{"formula": "YAmN2", "sg": "R-3m", "xc": "r²SCAN", "electronic DOS at the Fermi energy [per eV per atom]": 0.49}
{"formula": "Ca3AuIn3Sn2", "sg": "P-62m", "xc": "r²SCAN", "remark": "metallic, and in good metals electrons carry most of the heat", "K/μ": 1.57, "longitudinal speed of sound [km/s]": 3.86, "transverse sound velocity [km/s]": 2.27, "average acoustic velocity [km/s]": 2.51, "T_Debye [K]": 253, "minimum lattice thermal conductivity κ_min [W m-1 K-1]": 0.53}
{"formula": "CrNbI6", "sg": "R3", "xc": "r²SCAN", "maximum magnetic moment on an individual atom [μB]": 3.26, "magnetization [T]": 0.19, "energy by which FM order is favored over the best competing order [meV per magnetic atom]": 3}
{"formula": "CaCoTe2O8", "sg": "Cmmm", "xc": "r2SCAN+U", "elastic stiffness constant C11 [GPa]": 365, "elastic stiffness constant C12 [GPa]": 33.1, "elastic stiffness constant C13 [GPa]": 126, "elastic stiffness constant C22 [GPa]": 167, "elastic stiffness constant C23 [GPa]": 67.8, "elastic stiffness constant C33 [GPa]": 352}